Simulation summary

## Cu5GaTe4 (space group I-42m)
r2SCAN+rVV10 results
cell volume: 444.4 Å³
number of formula units Z: 2

## GaAl3N4 (space group R3m)
r2SCAN results
cell volume (hexagonal axes, 24 atoms): 256.0 Å³
volume per atom: 10.67 Å³